{"compound": "orthorhombic InZr3N", "space_group": "#63", "method": "r²SCAN+rVV10", "unit cell volume [Å³]": 367.4, "number of atoms in the cell": 20, "volume per atom [Å³]": 18.37}
{"compound": "cubic ordered Cd0.25Hg0.75S", "space_group": "#215", "method": "Stillinger-Weber (force field)", "unit cell volume (8 atoms) [Å³]": 200.5, "volume per atom [Å³]": 25.06}
{"compound": "A-type praseodymium(III) oxide", "space_group": "#164", "method": "PBE", "unit cell volume [Å³]": 76.45, "number of atoms in the cell": 5}
{"compound": "rock-salt ScSe", "space_group": "Fm-3m", "method": "r2SCAN", "unit cell volume [Å³]": 162.9, "number of formula units Z": 4}
{"compound": "YTh3", "space_group": "Pm-3m", "method": "r2SCAN", "unit cell volume (Z = 1) [Å³]": 129.3}
{"compound": "rhombohedral Hg4Se3Te", "space_group": "#160", "method": "r2SCAN", "unit cell volume (hexagonal axes) [Å³]": 744.0, "number of formula units Z": 3, "volume per atom [Å³]": 31.00}
{"compound": "tetragonal SnHgK2Te4", "space_group": "#121", "method": "r²SCAN+rVV10", "unit cell volume [Å³]": 540.0, "number of formula units Z": 2}
{"compound": "trigonal Al3PAs2", "space_group": "#156", "method": "AM05", "unit cell volume [Å³]": 265.6, "number of formula units Z": 2}
{"compound": "tetragonal PdLa2BaO5", "space_group": "#127", "method": "HSE06", "unit cell volume [Å³]": 279.3, "number of atoms in the cell": 18}
{"compound": "Cs2PbGeBr6", "space_group": "Fm-3m", "method": "r2SCAN", "unit cell volume [Å³]": 1509, "number of formula units Z": 4}
{"compound": "orthorhombic PtSm2O4", "space_group": "#64", "method": "r2SCAN", "unit cell volume (28 atoms) [Å³]": 394.2}
{"compound": "half-Heusler SnAuMg", "method": "r2SCAN", "unit cell volume (12 atoms) [Å³]": 266.6}